{"compound": "Ni2PdO4", "space_group": "Cmmm", "method": "r2SCAN+U", "rms vibrational amplitude of nickel along a single axis at T = 298 K [Å]": 0.068, "rms vibrational amplitude of palladium along a single axis at T = 298 K [Å]": 0.053, "rms vibrational amplitude of oxygen along a single axis at T = 298 K [Å]": 0.071}
{"compound": "Rb6O2Se", "space_group": "P31m", "method": "r2SCAN+rVV10", "rms vibrational amplitude of rubidium along a single axis at T = 298 K [Å]": 0.173, "rms vibrational amplitude of oxygen along a single axis at T = 298 K [Å]": 0.175, "rms vibrational amplitude of selenium along a single axis at T = 298 K [Å]": 0.157}
{"compound": "Ba3AgBiO6", "space_group": "R-3c", "method": "DFT (r2SCAN)", "rms vibrational amplitude of silver along a single axis at T = 298 K [Å]": 0.162, "rms vibrational amplitude of barium along a single axis at T = 298 K [Å]": 0.090, "rms vibrational amplitude of bismuth along a single axis at T = 298 K [Å]": 0.070, "rms vibrational amplitude of oxygen along a single axis at T = 298 K [Å]": 0.108}